| Crystal | Symmetry | Case | Method | Size of cubic forces relative to harmonic forces in per cent for classical thermal motion | Four-phonon share of heat-carrying phonon scattering in per cent | 100 × κ_C/(κ_P + κ_C) |
|---|---|---|---|---|---|---|
| ilmenite-type nickel titanium oxide | - | at 300 K | r2SCAN+U | 14 | 4 | 4 |
| half-Heusler DyPdBi | - | at 300 K | r²SCAN | 17 | 8 | 0.00 |
| Ca₂SiB₂O₇ | P4̄2₁m | at 600 K | r²SCAN | 17 | 9 | 22 |
| Gd₇LuO₁₂ | I2₁2₁2₁ | at 600 K | r²SCAN | 21 | 5 | 18 |